formula & space group & functional & result \\
\hline
Ta3Mo2Rh & Cmmm & r²SCAN & PDOS(E$_{F}$) of tantalum 5d orbitals per eV per atom of Ta 0.27; PDOS(E$_{F}$) of molybdenum 4d orbitals per eV per atom of Mo 0.34; PDOS(E$_{F}$) of rhodium 4d orbitals per eV per atom of Rh 0.35 \\
Sc4NiPt5 & C2/m & r²SCAN & PDOS(E$_{F}$) of scandium 3d orbitals per eV per atom of Sc 0.61; PDOS(E$_{F}$) of nickel 3d orbitals per eV per atom of Ni 0.80; PDOS(E$_{F}$) of platinum 5d orbitals per eV per atom of Pt 0.18 \\
LaZn$_{11}$Al & C2/m, monoclinic & r²SCAN & PDOS(E$_{F}$) of lanthanum 5d orbitals per eV per atom of La 0.58; PDOS(E$_{F}$) of lanthanum 4f orbitals per eV per atom of La 0.10; PDOS(E$_{F}$) of zinc 3d orbitals per eV per atom of Zn 0.006; PDOS(E$_{F}$) of aluminum 3p orbitals per eV per atom of Al 0.26 \\
La$_{2}$Pd$_{3}$CuGe$_{4}$ & P$\bar{4}$m2, tetragonal & r²SCAN & PDOS(E$_{F}$) of lanthanum 5d orbitals per eV per atom of La 0.59; PDOS(E$_{F}$) of lanthanum 4f orbitals per eV per atom of La 0.095; PDOS(E$_{F}$) of palladium 4d orbitals per eV per atom of Pd 0.24; PDOS(E$_{F}$) of copper 3d orbitals per eV per atom of Cu 0.13; PDOS(E$_{F}$) of germanium 4s orbitals per eV per atom of Ge 0.059; PDOS(E$_{F}$) of germanium 4p orbitals per eV per atom of Ge 0.41 \\
Sc$_{4}$AgAu$_{2}$Ga & R$\bar{3}$m, rhombohedral & r²SCAN & PDOS(E$_{F}$) of scandium 3d orbitals per eV per atom of Sc 0.81; PDOS(E$_{F}$) of silver 4d orbitals per eV per atom of Ag 0.054; PDOS(E$_{F}$) of gold 5d orbitals per eV per atom of Au 0.12; PDOS(E$_{F}$) of gallium 4s orbitals per eV per atom of Ga 0.022; PDOS(E$_{F}$) of gallium 4p orbitals per eV per atom of Ga 0.33 \\
MgNi$_{5}$Sb & P4/mmm, tetragonal & r²SCAN & PDOS(E$_{F}$) of nickel 3d orbitals per eV per atom of Ni 0.72; PDOS(E$_{F}$) of antimony 5s orbitals per eV per atom of Sb 0.032; PDOS(E$_{F}$) of antimony 5p orbitals per eV per atom of Sb 0.26 \\
Sr$_{2}$PdScO$_{6}$ & P2$_{1}$/c, monoclinic & r²SCAN & PDOS(E$_{F}$) of strontium 4d orbitals per eV per atom of Sr 0.065; PDOS(E$_{F}$) of palladium 4d orbitals per eV per atom of Pd 1.12; PDOS(E$_{F}$) of scandium 3d orbitals per eV per atom of Sc 0.018; PDOS(E$_{F}$) of oxygen 2p orbitals per eV per atom of O 0.50 \\
Ba$_{2}$YIn$_{2}$Bi$_{4}$ & C2/m, monoclinic & r2SCAN+rVV10 & PDOS(E$_{F}$) of barium 5d orbitals per eV per atom of Ba 0.21; PDOS(E$_{F}$) of yttrium 4d orbitals per eV per atom of Y 0.31; PDOS(E$_{F}$) of indium 5s orbitals per eV per atom of In 0.26; PDOS(E$_{F}$) of indium 5p orbitals per eV per atom of In 0.13; PDOS(E$_{F}$) of bismuth 6s orbitals per eV per atom of Bi 0.016; PDOS(E$_{F}$) of bismuth 6p orbitals per eV per atom of Bi 0.28 \\
BaRu4Sb12 & Im-3 & r²SCAN & PDOS(E$_{F}$) of barium 5d orbitals per eV per atom of Ba 0.088; PDOS(E$_{F}$) of ruthenium 4d orbitals per eV per atom of Ru 0.62; PDOS(E$_{F}$) of antimony 5s orbitals per eV per atom of Sb 0.007; PDOS(E$_{F}$) of antimony 5p orbitals per eV per atom of Sb 0.29 \\
D0a TaNi$_{3}$ & - & r²SCAN & PDOS(E$_{F}$) of tantalum 5d orbitals per eV per atom of Ta 0.54; PDOS(E$_{F}$) of nickel 3d orbitals per eV per atom of Ni 0.48 \\
RhIrSi & F$\bar{4}$3m, cubic & r²SCAN & PDOS(E$_{F}$) of rhodium 4d orbitals per eV per atom of Rh 0.82; PDOS(E$_{F}$) of iridium 5d orbitals per eV per atom of Ir 0.92; PDOS(E$_{F}$) of silicon 3p orbitals per eV per atom of Si 0.18 \\
Ca4NiZn3 & Pmm2 & r²SCAN & PDOS(E$_{F}$) of calcium 3d orbitals per eV per atom of Ca 0.59; PDOS(E$_{F}$) of nickel 3d orbitals per eV per atom of Ni 0.44; PDOS(E$_{F}$) of zinc 3d orbitals per eV per atom of Zn 0.007 \\
Co$_{3}$Ni$_{2}$Pt$_{4}$ & C2/m, monoclinic & r²SCAN & PDOS(E$_{F}$) of cobalt 3d orbitals per eV per atom of Co 0.80; PDOS(E$_{F}$) of nickel 3d orbitals per eV per atom of Ni 0.81; PDOS(E$_{F}$) of platinum 5d orbitals per eV per atom of Pt 0.36 \\
Ba$_{3}$Pt$_{4}$In$_{4}$ & Immm, orthorhombic & r²SCAN & PDOS(E$_{F}$) of barium 5d orbitals per eV per atom of Ba 0.28; PDOS(E$_{F}$) of platinum 5d orbitals per eV per atom of Pt 0.15; PDOS(E$_{F}$) of indium 5s orbitals per eV per atom of In 0.047; PDOS(E$_{F}$) of indium 5p orbitals per eV per atom of In 0.48 \\
IrPd5 & P-6m2 & r²SCAN & PDOS(E$_{F}$) of iridium 5d orbitals per eV per atom of Ir 1.29; PDOS(E$_{F}$) of palladium 4d orbitals per eV per atom of Pd 1.16 \\
L12 Co$_{3}$Al & - & r²SCAN & PDOS(E$_{F}$) of cobalt 3d orbitals per eV per atom of Co 0.60; PDOS(E$_{F}$) of aluminum 3p orbitals per eV per atom of Al 0.28 \\
Y$_{3}$Au$_{2}$Al$_{9}$ & Immm, orthorhombic & r²SCAN & PDOS(E$_{F}$) of yttrium 4d orbitals per eV per atom of Y 0.49; PDOS(E$_{F}$) of gold 5d orbitals per eV per atom of Au 0.061; PDOS(E$_{F}$) of aluminum 3p orbitals per eV per atom of Al 0.13 \\
Ca$_{6}$Ni$_{2}$Cu & Immm, orthorhombic & r²SCAN & PDOS(E$_{F}$) of calcium 3d orbitals per eV per atom of Ca 0.50; PDOS(E$_{F}$) of nickel 3d orbitals per eV per atom of Ni 0.35; PDOS(E$_{F}$) of copper 3d orbitals per eV per atom of Cu 0.056 \\
V2FeRh & P4/mmm & r²SCAN & PDOS(E$_{F}$) of vanadium 3d orbitals per eV per atom of V 1.19; PDOS(E$_{F}$) of iron 3d orbitals per eV per atom of Fe 0.42; PDOS(E$_{F}$) of rhodium 4d orbitals per eV per atom of Rh 0.46 \\
Pd9AuBi2 & P4/mmm & r²SCAN & PDOS(E$_{F}$) of palladium 4d orbitals per eV per atom of Pd 0.54; PDOS(E$_{F}$) of gold 5d orbitals per eV per atom of Au 0.21; PDOS(E$_{F}$) of bismuth 6s orbitals per eV per atom of Bi 0.047; PDOS(E$_{F}$) of bismuth 6p orbitals per eV per atom of Bi 0.22 \\
La$_{3}$YAl$_{8}$ & R3m, rhombohedral & r²SCAN & PDOS(E$_{F}$) of lanthanum 5d orbitals per eV per atom of La 0.90; PDOS(E$_{F}$) of lanthanum 4f orbitals per eV per atom of La 0.11; PDOS(E$_{F}$) of yttrium 4d orbitals per eV per atom of Y 0.95; PDOS(E$_{F}$) of aluminum 3p orbitals per eV per atom of Al 0.42 \\
SrIrSb$_{2}$ & Cmcm, orthorhombic & r2SCAN+rVV10 & PDOS(E$_{F}$) of strontium 4d orbitals per eV per atom of Sr 0.25; PDOS(E$_{F}$) of iridium 5d orbitals per eV per atom of Ir 0.44; PDOS(E$_{F}$) of antimony 5s orbitals per eV per atom of Sb 0.042; PDOS(E$_{F}$) of antimony 5p orbitals per eV per atom of Sb 0.33 \\
La$_{2}$MgAs$_{2}$ & P4/mbm, tetragonal & r2SCAN+rVV10 & PDOS(E$_{F}$) of lanthanum 5d orbitals per eV per atom of La 0.17; PDOS(E$_{F}$) of lanthanum 4f orbitals per eV per atom of La 0.027; PDOS(E$_{F}$) of arsenic 4s orbitals per eV per atom of As 0.001; PDOS(E$_{F}$) of arsenic 4p orbitals per eV per atom of As 0.054 \\
Cs2RbSnSb2 & Ibam & r2SCAN+rVV10 & PDOS(E$_{F}$) of tin 5s orbitals per eV per atom of Sn 0.43; PDOS(E$_{F}$) of tin 5p orbitals per eV per atom of Sn 0.067; PDOS(E$_{F}$) of antimony 5s orbitals per eV per atom of Sb 0.011; PDOS(E$_{F}$) of antimony 5p orbitals per eV per atom of Sb 0.60 \\
Ti$_{4}$V$_{2}$Ga$_{3}$ & C2/m, monoclinic & r²SCAN & PDOS(E$_{F}$) of titanium 3d orbitals per eV per atom of Ti 0.98; PDOS(E$_{F}$) of vanadium 3d orbitals per eV per atom of V 0.83; PDOS(E$_{F}$) of gallium 4s orbitals per eV per atom of Ga 0.015; PDOS(E$_{F}$) of gallium 4p orbitals per eV per atom of Ga 0.14 \\
Pd7In5 & C2/m & r²SCAN & PDOS(E$_{F}$) of palladium 4d orbitals per eV per atom of Pd 0.22; PDOS(E$_{F}$) of indium 5s orbitals per eV per atom of In 0.085; PDOS(E$_{F}$) of indium 5p orbitals per eV per atom of In 0.36 \\
Nb$_{12}$PtAu$_{3}$ & Pmmm, orthorhombic & r²SCAN & PDOS(E$_{F}$) of niobium 4d orbitals per eV per atom of Nb 1.68; PDOS(E$_{F}$) of platinum 5d orbitals per eV per atom of Pt 0.52; PDOS(E$_{F}$) of gold 5d orbitals per eV per atom of Au 0.33 \\
Pt$_{2}$InGe & Pbcm, orthorhombic & r²SCAN & PDOS(E$_{F}$) of platinum 5d orbitals per eV per atom of Pt 0.21; PDOS(E$_{F}$) of indium 5s orbitals per eV per atom of In 0.087; PDOS(E$_{F}$) of indium 5p orbitals per eV per atom of In 0.31; PDOS(E$_{F}$) of germanium 4s orbitals per eV per atom of Ge 0.068; PDOS(E$_{F}$) of germanium 4p orbitals per eV per atom of Ge 0.36 \\
Mn$_{3}$CoB$_{4}$ & Pm, monoclinic & r²SCAN & PDOS(E$_{F}$) of manganese 3d orbitals per eV per atom of Mn 0.51; PDOS(E$_{F}$) of cobalt 3d orbitals per eV per atom of Co 0.62; PDOS(E$_{F}$) of boron 2p orbitals per eV per atom of B 0.073 \\
Zr2CuGa3 & P63/mmc & r²SCAN & PDOS(E$_{F}$) of zirconium 4d orbitals per eV per atom of Zr 1.03; PDOS(E$_{F}$) of copper 3d orbitals per eV per atom of Cu 0.14; PDOS(E$_{F}$) of gallium 4s orbitals per eV per atom of Ga 0.019; PDOS(E$_{F}$) of gallium 4p orbitals per eV per atom of Ga 0.16 \\
HfTiCoIr & F$\bar{4}$3m, cubic & r²SCAN & PDOS(E$_{F}$) of hafnium 5d orbitals per eV per atom of Hf 0.44; PDOS(E$_{F}$) of titanium 3d orbitals per eV per atom of Ti 1.07; PDOS(E$_{F}$) of cobalt 3d orbitals per eV per atom of Co 0.18; PDOS(E$_{F}$) of iridium 5d orbitals per eV per atom of Ir 0.24 \\
Ba$_{2}$Pd$_{6}$AuB & R$\bar{3}$m, rhombohedral & r²SCAN & PDOS(E$_{F}$) of barium 5d orbitals per eV per atom of Ba 0.18; PDOS(E$_{F}$) of palladium 4d orbitals per eV per atom of Pd 0.095; PDOS(E$_{F}$) of gold 5d orbitals per eV per atom of Au 0.047; PDOS(E$_{F}$) of boron 2p orbitals per eV per atom of B 0.30 \\